Formula; Symmetry; Method; Remark; Result
NdPd₆Au₅; Immm, No. 71; r²SCAN; -; "mass per unit volume 14.29 g cm⁻³; energy above the convex hull of competing phases 15 meV atom⁻¹; DOS at the Fermi level 0.24 per eV per atom"
Ta3PdAu2; P4/mmm; r²SCAN; -; "mass per unit volume 17.12 g cm⁻³; mean NN distance 2.844 Å; lattice parameter along the a axis 2.844 Å; cell length c 12.51 Å; average Au-site bond length (12 nearest neighbors) 2.895 Å"
Pd₄CuH₂; C2/m, No. 12; r²SCAN; -; "mass per unit volume 10.60 g cm⁻³; energy above the convex hull of competing phases 46 meV atom⁻¹; E_coh 3.62 eV per atom; DOS at the Fermi level 0.28 per eV per atom"
In2Sn5; R-3m; r²SCAN; elastically unstable; mass per unit volume 7.23 g cm⁻³
LiRu; P6̄m2, No. 187; PBEsol; -; "mass per unit volume 6.821 g cm⁻³; mean NN distance 2.585 Å; lattice parameter along the a axis 2.585 Å; cell length c 4.542 Å; average Ru-site bond length (12 nearest neighbors) 2.652 Å"
FeVSbO₆; P4₂nm, No. 102; r²SCAN+U; -; "mass per unit volume 5.63 g cm⁻³; energy above the convex hull of competing phases -3 meV atom⁻¹"
LaPt₄Bi; F4̄3m, No. 216; r²SCAN; -; mass per unit volume 16 g cm⁻³
Zr₃Ta₂Ga₂Si; Cmcm, No. 63; r²SCAN; -; "mass per unit volume 9.04 g cm⁻³; energy above the convex hull of competing phases 1 meV atom⁻¹; E_coh 6.07 eV per atom; DOS at the Fermi level 0.32 per eV per atom"